Simulation summary

Within r2SCAN, MnCoPd2Ge8 (I4mm) (remark: not the ground state) is found to have a unit-cell volume of 392.9 Å³ and a number of formula units Z of 2.

Within r2SCAN, Lu3Se4O12F (#173) is found to have a unit-cell volume (40 atoms) of 600.8 Å³.

GaZn9Mg2Se12 (#6) was studied in r²SCANh, where its unit-cell volume equals 1131 Å³ and its number of atoms in the cell equals 48.

Within r²SCAN+rVV10, Li7F (#129) is found to have a unit-cell volume of 274.6 Å³ and a number of formula units Z of 2.

K2PbPCl (Cmmm) was studied in LDA, where its unit-cell volume (Z = 2) equals 306.4 Å³.

BaHOBr (P63mc) was studied in optB88-vdW, where its unit-cell volume (8 atoms) equals 188.7 Å³ and its volume per atom equals 23.58 Å³.

Within PBE, cubic perovskite calcium hafnate (#221) (remark: doubtful) is found to have a unit-cell volume (5 atoms) of 68.98 Å³.

W3TaB4 (#38) was studied in r2SCAN, where its unit-cell volume (16 atoms) equals 168.6 Å³.

Within PET-OMAD-S+D3(BJ) (machine-learned potential), TiGe3O8 (C2/m) is found to have a unit-cell volume of 228.6 Å³, a number of atoms in the cell of 24 and a volume per atom of 9.526 Å³.

Within r²SCAN+rVV10, K3PmSm2Se6 (C2/m) is found to have a unit-cell volume of 714.5 Å³ and a number of formula units Z of 2.

SnInAg6 (#123) was studied in r2SCAN, where its unit-cell volume (8 atoms) equals 148.9 Å³ and its volume per atom equals 18.62 Å³.

IrSn (P21/c) was studied in PET-OMat-S (machine-learned potential), where its unit-cell volume (Z = 4) equals 144.6 Å³.

Within PBEsol, RhMnCaAsP (#44) (remark: doubtful: it relaxed to a cell whose proportions differ from the given one's by over 8%) is found to have a unit-cell volume of 159.7 Å³ and a number of atoms in the cell of 10.

Within optB88-vdW, Ca2Br7Cl (P1) is found to have a unit-cell volume of 305.6 Å³, a number of atoms in the cell of 10 and a volume per atom of 30.56 Å³.

IrSnSe (P21/c) was studied in PBEsol, where its unit-cell volume equals 240.2 Å³, its number of formula units Z equals 4 and its volume per atom equals 20.02 Å³.

Hf2Ti2N3 (C2/m) was studied in r2SCAN, where its unit-cell volume (14 atoms) equals 168.1 Å³ and its volume per atom equals 12.00 Å³.